Simulation summary

PET-MAD-S 1.6 (machine-learned potential) run on InGaAsSb in Pmm2 finished: cell volume = 114.4 Å³, number of formula units Z = 1
DFT-r2SCAN run on K₂Ge₂O₃ in I2₁3 finished: unit-cell volume = 514.4 Å³, number of atoms in the cell = 28
DFT-r2SCAN run on Ba₂MnRu₃As₄ in P4/nmm finished: volume of the conventional unit cell = 439.2 Å³, number of atoms in the cell = 20
r2SCAN+SOC run on MgMo₂Si₂ in P4/mbm finished: cell volume = 145.0 Å³, number of atoms in the cell = 10